DFT results

According to r²SCAN+U, Tl$_3$Fe$_2$PaO$_6$ in #164 has a m*$_{DOS}$ (electrons) of 1.7 mₑ, a CB effective density of states at 300 K of 5.7e+19 cm^-3, a spacing of the two lowest conduction bands in the spin channel of the CBM of 0.18 eV, a m$_h$* of 10 mₑ, a hole DOS mass m$_{dh}$ of 10 mₑ and an effective density of states for holes at T = 300 K of 8.5e+20 cm^-3.

According to r²SCAN+U, scheelite-type holmium chromate has a m*$_{DOS}$ (electrons) of 2.3 mₑ, a CB effective density of states at 300 K of 9e+19 cm^-3, a spacing of the two lowest conduction bands in the spin channel of the CBM of 0.98 eV, a m$_h$* of 5.2 mₑ, a hole DOS mass m$_{dh}$ of 12 mₑ and an effective density of states for holes at T = 300 K of 1.1e+21 cm^-3.

According to r²SCAN+rVV10, Li$_2$PtBr$_6$ in #162 has a m*$_{DOS}$ (electrons) of 8.1 mₑ, a CB effective density of states at 300 K of 5.8e+20 cm^-3, a ΔE to next CB of 0.01 eV, a m$_h$* of 2.0 mₑ, a hole DOS mass m$_{dh}$ of 4.4 mₑ and an effective density of states for holes at T = 300 K of 2.3e+20 cm^-3.

According to r²SCAN+rVV10, In$_2$SeS$_2$ in #109 has a m*$_{DOS}$ (electrons) of 0.27 mₑ, a CB effective density of states at 300 K of 3.6e+18 cm^-3, a ΔE to next CB of 0.98 eV, a m$_h$* of 3.7 mₑ, a hole DOS mass m$_{dh}$ of 5.4 mₑ and an effective density of states for holes at T = 300 K of 3.1e+20 cm^-3.

According to DFT-r2SCAN, CdSO3 in P21/c has a m*$_{DOS}$ (electrons) of 1.4 mₑ, a CB effective density of states at 300 K of 4.3e+19 cm^-3, a ΔE to next CB of 0.68 eV, a m$_h$* of 1.6 mₑ, a hole DOS mass m$_{dh}$ of 1.6 mₑ and an effective density of states for holes at T = 300 K of 4.9e+19 cm^-3.

At the DFT-r2SCAN level, Sr$_3$In$_2$O$_5$F$_2$ in #139 shows a m*$_{DOS}$ (electrons) of 0.36 mₑ, a CB effective density of states at 300 K of 5.4e+18 cm^-3, a ΔE to next CB of 1.47 eV, a m$_h$* of 0.80 mₑ, a hole DOS mass m$_{dh}$ of 2.6 mₑ and an effective density of states for holes at T = 300 K of 1e+20 cm^-3.

According to DFT-r2SCAN, TlCuAsO$_4$ in #15 has a m*$_{DOS}$ (electrons) of 9.8 mₑ, a CB effective density of states at 300 K of 7.7e+20 cm^-3, a spacing of the two lowest conduction bands in the spin channel of the CBM of 0.00 eV, a m$_h$* of 4.4 mₑ, a hole DOS mass m$_{dh}$ of 7.8 mₑ and an effective density of states for holes at T = 300 K of 5.4e+20 cm^-3.

According to r²SCAN+rVV10, K$_2$CaZr(C$_2$O$_4$)$_4$·8H$_2$O in #82 has a m*$_{DOS}$ (electrons) of 8.5 mₑ, a CB effective density of states at 300 K of 6.2e+20 cm^-3, a ΔE to next CB of 0.41 eV, a m$_h$* of 6.8 mₑ, a hole DOS mass m$_{dh}$ of 16 mₑ and an effective density of states for holes at T = 300 K of 1.7e+21 cm^-3.

At the DFT-r2SCAN level, AuScSnSeS$_2$ in #63 shows a m*$_{DOS}$ (electrons) of 1.5 mₑ, a CB effective density of states at 300 K of 4.7e+19 cm^-3, a ΔE to next CB of 0.00 eV, a m$_h$* of 0.39 mₑ, a hole DOS mass m$_{dh}$ of 0.71 mₑ and an effective density of states for holes at T = 300 K of 1.5e+19 cm^-3.

According to r²SCAN+rVV10, PbGd$_2$I$_2$ in #164 has a m*$_{DOS}$ (electrons) of 1.1 mₑ, a CB effective density of states at 300 K of 3.1e+19 cm^-3, a spacing of the two lowest conduction bands in the spin channel of the CBM of 0.85 eV, a m$_h$* of 0.93 mₑ, a hole DOS mass m$_{dh}$ of 2.0 mₑ and an effective density of states for holes at T = 300 K of 7.1e+19 cm^-3.

According to r²SCAN+U, CsCe$_2$Cl$_6$ in #162 has a m*$_{DOS}$ (electrons) of 6.3 mₑ, a CB effective density of states at 300 K of 3.9e+20 cm^-3, a spacing of the two lowest conduction bands in the spin channel of the CBM of 0.38 eV, an absolute energy difference between the majority- and minority-spin conduction band edges of 0.73 eV, a hole DOS mass m$_{dh}$ of 16 mₑ and an effective density of states for holes at T = 300 K of 1.5e+21 cm^-3.

According to r²SCAN+U, Sr2CoTeO6 in P-1 has a m*$_{DOS}$ (electrons) of 0.42 mₑ, a CB effective density of states at 300 K of 6.8e+18 cm^-3, a spacing of the two lowest conduction bands in the spin channel of the CBM of 0.87 eV, a m$_h$* of 3.4 mₑ, a hole DOS mass m$_{dh}$ of 3.2 mₑ and an effective density of states for holes at T = 300 K of 1.4e+20 cm^-3.

At the r²SCAN+rVV10 level, Pd(AsF$_6$)$_2$ in #2 shows a m*$_{DOS}$ (electrons) of 12 mₑ, a CB effective density of states at 300 K of 1e+21 cm^-3, a ΔE to next CB of 2.90 eV, a m$_h$* of 35 mₑ, a hole DOS mass m$_{dh}$ of 25 mₑ and an effective density of states for holes at T = 300 K of 3.1e+21 cm^-3.

According to r²SCAN+rVV10, cadmium fluorosulfate in #147 has a m*$_{DOS}$ (electrons) of 0.68 mₑ, a CB effective density of states at 300 K of 1.4e+19 cm^-3, a ΔE to next CB of 2.75 eV, a m$_h$* of 4.0 mₑ, a hole DOS mass m$_{dh}$ of 16 mₑ and an effective density of states for holes at T = 300 K of 1.6e+21 cm^-3.

At the r²SCAN+rVV10 level, YInTe$_2$ in #38 shows a m*$_{DOS}$ (electrons) of 0.51 mₑ, a CB effective density of states at 300 K of 9.1e+18 cm^-3, a ΔE to next CB of 0.75 eV, a m$_h$* of 0.14 mₑ, a hole DOS mass m$_{dh}$ of 0.51 mₑ and an effective density of states for holes at T = 300 K of 9.1e+18 cm^-3.

At the DFT-r2SCAN level, Cu$_2$HfTe$_2$Se in #12 shows a m*$_{DOS}$ (electrons) of 1.2 mₑ, a CB effective density of states at 300 K of 3.4e+19 cm^-3, a ΔE to next CB of 0.48 eV, a m$_h$* of 0.55 mₑ, a hole DOS mass m$_{dh}$ of 0.83 mₑ and an effective density of states for holes at T = 300 K of 1.9e+19 cm^-3.

According to r²SCAN+rVV10, KYTeSe in R3m has a m*$_{DOS}$ (electrons) of 1.4 mₑ, a CB effective density of states at 300 K of 4.3e+19 cm^-3, a ΔE to next CB of 1.99 eV, a m$_h$* of 0.63 mₑ, a hole DOS mass m$_{dh}$ of 1.3 mₑ and an effective density of states for holes at T = 300 K of 3.5e+19 cm^-3.

According to r²SCAN+rVV10, CsNaAsH in #156 has a m*$_{DOS}$ (electrons) of 0.30 mₑ, a CB effective density of states at 300 K of 4.2e+18 cm^-3, a ΔE to next CB of 1.15 eV, a m$_h$* of 1.9 mₑ, a hole DOS mass m$_{dh}$ of 3.4 mₑ and an effective density of states for holes at T = 300 K of 1.6e+20 cm^-3.

At the r²SCAN+rVV10 level, Rb$_3$LaCe$_2$Se$_6$ in #12 shows a m*$_{DOS}$ (electrons) of 22 mₑ, a CB effective density of states at 300 K of 2.7e+21 cm^-3, a spacing of the two lowest conduction bands in the spin channel of the CBM of 0.00 eV, a hole DOS mass m$_{dh}$ of 31 mₑ, an effective density of states for holes at T = 300 K of 4.3e+21 cm^-3 and a separation of the two highest valence bands in the VBM spin channel of 1.54 eV.

At the r²SCAN+rVV10 level, C$_{15}$H$_{17}$N$_3$O$_4$S in #4 shows a m*$_{DOS}$ (electrons) of 21 mₑ, a CB effective density of states at 300 K of 2.3e+21 cm^-3, a ΔE to next CB of 0.00 eV, a m$_h$* of 11 mₑ, a hole DOS mass m$_{dh}$ of 6.8 mₑ and an effective density of states for holes at T = 300 K of 4.5e+20 cm^-3.

At the r²SCAN+rVV10 level, Ca2PbAlF9 in P-1 shows a m*$_{DOS}$ (electrons) of 3.8 mₑ, a CB effective density of states at 300 K of 1.8e+20 cm^-3, a ΔE to next CB of 0.04 eV, a m$_h$* of 5.5 mₑ, a hole DOS mass m$_{dh}$ of 9.1 mₑ and an effective density of states for holes at T = 300 K of 6.9e+20 cm^-3.

According to r²SCAN+rVV10, RbK2TaTe4 in I-42m has a m*$_{DOS}$ (electrons) of 1.1 mₑ, a CB effective density of states at 300 K of 3e+19 cm^-3, a ΔE to next CB of 0.00 eV, a m$_h$* of 0.88 mₑ, a hole DOS mass m$_{dh}$ of 0.84 mₑ and an effective density of states for holes at T = 300 K of 1.9e+19 cm^-3.

At the r²SCAN+U level, Fe14O15 in P-1 shows a m*$_{DOS}$ (electrons) of 28 mₑ, a CB effective density of states at 300 K of 3.6e+21 cm^-3, a spacing of the two lowest conduction bands in the spin channel of the CBM of 0.00 eV, a hole DOS mass m$_{dh}$ of 31 mₑ, an effective density of states for holes at T = 300 K of 4.4e+21 cm^-3 and a separation of the two highest valence bands in the VBM spin channel of 0.00 eV.

According to r²SCAN+U, ZnFeF$_5$ in #2 has a m*$_{DOS}$ (electrons) of 31 mₑ, a CB effective density of states at 300 K of 4.3e+21 cm^-3, a spacing of the two lowest conduction bands in the spin channel of the CBM of 0.06 eV, a m$_h$* of 2.4 mₑ, a hole DOS mass m$_{dh}$ of 3.6 mₑ and an effective density of states for holes at T = 300 K of 1.7e+20 cm^-3.

At the r²SCAN+rVV10 level, Tl$_2$PaI$_2$Br$_4$ in #12 shows a m*$_{DOS}$ (electrons) of 2.5 mₑ, a CB effective density of states at 300 K of 9.8e+19 cm^-3, a spacing of the two lowest conduction bands in the spin channel of the CBM of 0.04 eV, an absolute energy difference between the majority- and minority-spin conduction band edges of 0.49 eV, a hole DOS mass m$_{dh}$ of 14 mₑ and an effective density of states for holes at T = 300 K of 1.3e+21 cm^-3.

At the r²SCAN+rVV10 level, K$_3$Bi$_2$PuTe$_6$ in #12 shows a m*$_{DOS}$ (electrons) of 12 mₑ, a CB effective density of states at 300 K of 1.1e+21 cm^-3, a spacing of the two lowest conduction bands in the spin channel of the CBM of 0.00 eV, a hole DOS mass m$_{dh}$ of 19 mₑ, an effective density of states for holes at T = 300 K of 2.1e+21 cm^-3 and a separation of the two highest valence bands in the VBM spin channel of 0.11 eV.

According to DFT-r2SCAN, DySCl in P21/c has a m*$_{DOS}$ (electrons) of 1.7 mₑ, a CB effective density of states at 300 K of 5.5e+19 cm^-3, a ΔE to next CB of 0.04 eV, a m$_h$* of 0.91 mₑ, a hole DOS mass m$_{dh}$ of 4.2 mₑ and an effective density of states for holes at T = 300 K of 2.2e+20 cm^-3.

According to DFT-r2SCAN, Rb$_2$PbCr$_2$O$_8$ in #166 has a m*$_{DOS}$ (electrons) of 5.5 mₑ, a CB effective density of states at 300 K of 3.3e+20 cm^-3, a ΔE to next CB of 0.00 eV, a m$_h$* of 6.4 mₑ, a hole DOS mass m$_{dh}$ of 14 mₑ and an effective density of states for holes at T = 300 K of 1.3e+21 cm^-3.

At the DFT-r2SCAN level, Ac$_3$Ga$_5$SnO$_{14}$ in #150 shows a m*$_{DOS}$ (electrons) of 0.35 mₑ, a CB effective density of states at 300 K of 5.1e+18 cm^-3, a ΔE to next CB of 1.88 eV, a m$_h$* of 4.0 mₑ, a hole DOS mass m$_{dh}$ of 6.6 mₑ and an effective density of states for holes at T = 300 K of 4.3e+20 cm^-3.

At the r²SCAN+U level, KBa$_4$U$_3$O$_{12}$ in #229 shows a m*$_{DOS}$ (electrons) of 12 mₑ, a CB effective density of states at 300 K of 1.1e+21 cm^-3, a spacing of the two lowest conduction bands in the spin channel of the CBM of 0.00 eV, a hole DOS mass m$_{dh}$ of 45 mₑ, an effective density of states for holes at T = 300 K of 7.6e+21 cm^-3 and a separation of the two highest valence bands in the VBM spin channel of 0.00 eV.

At the r²SCAN+U level, La$_3$Mo$_2$O$_{10}$ in #1 shows a m*$_{DOS}$ (electrons) of 4.6 mₑ, a CB effective density of states at 300 K of 2.5e+20 cm^-3, a spacing of the two lowest conduction bands in the spin channel of the CBM of 0.02 eV, an absolute energy difference between the majority- and minority-spin conduction band edges of 0.04 eV, a m$_h$* of 11 mₑ and a hole DOS mass m$_{dh}$ of 8.9 mₑ.

At the DFT-r2SCAN level, CuGa2AsSe2 in I-4m2 shows a m*$_{DOS}$ (electrons) of 0.051 mₑ, a CB effective density of states at 300 K of 2.9e+17 cm^-3, a ΔE to next CB of 1.53 eV, a m$_h$* of 0.57 mₑ, a hole DOS mass m$_{dh}$ of 1.3 mₑ and an effective density of states for holes at T = 300 K of 3.6e+19 cm^-3.